crystal & space group & functional & remark & enthalpy of mixing ΔH_mix from the F-43m end members MgZnIn and MgCdIn [meV per atom] \\
\hline
Mg2ZnCdIn2 & P-4m2 & r2SCAN & doubtful: the cell and its end members may not have kept one structure & -1.978 \\